Computed values

| compound | space group | method | result |
|---|---|---|---|
| Ba3Pt2Zn2As4 | P-3m1, No. 164 | r²SCAN+rVV10 | formation energy relative to the convex hull 39 meV per atom; atomization energy per atom 4.11 eV per atom; total density of states (TDOS) at E_F 0.46 per eV per atom; bare Sommerfeld coefficient 11.9 mJ/(mol K²); density 7.49 g/cm3; SOC-corrected formation energy -0.956 eV per atom |
| Zr3Fe8Al | R3m, No. 160 | r2SCAN | formation energy relative to the convex hull 13 meV per atom; atomization energy per atom 5.03 eV per atom; total density of states (TDOS) at E_F 0.47 per eV per atom; bare Sommerfeld coefficient 13.3 mJ/(mol K²); density 7.23 g/cm3 |